Computed values

| Compound | Space group | Method | Result |
|---|---|---|---|
| In4Pd4Ba3 | I-43m | r2SCAN | unscreened free-carrier plasma energy ħω_p 2.78 eV; lowest plasmon excitation energy 9.30 eV; localised surface plasmon Q factor (−ε1/ε2) for 633 nm light 0.23; solar absorptance αs (opaque) 41 %; visible light transmittance of a 10 nm film 37 %; mean ε2 over 800–2500 nm (interband only, no Drude term) 37 |
| Pt12ZnGa3 | P4/mmm | r2SCAN | unscreened free-carrier plasma energy ħω_p 4.50 eV; lowest principal unscreened plasma frequency 4.06 eV; lowest plasmon excitation energy 21.22 eV; solar absorptance αs (opaque) 40 %; visible light transmittance of a 10 nm film 10 %; width of the energy range where the principal components of Re ε differ in sign 0.00 eV |
| AlCuPd2 | I4/mmm | r2SCAN | unscreened free-carrier plasma energy ħω_p 7.11 eV; lowest principal unscreened plasma frequency 6.07 eV; lowest plasmon excitation energy 16.94 eV; localised surface plasmon Q factor (−ε1/ε2) for 633 nm light 0.47; solar absorptance αs (opaque) 33 %; visible light transmittance of a 10 nm film 32 % |
| ScVGe | P4/nmm | r2SCAN | unscreened free-carrier plasma energy ħω_p 3.29 eV; lowest principal unscreened plasma frequency 2.30 eV; lowest plasmon excitation energy 17.35 eV; solar absorptance αs (opaque) 47 %; visible light transmittance of a 10 nm film 22 %; width of the energy range where the principal components of Re ε differ in sign 0.00 eV |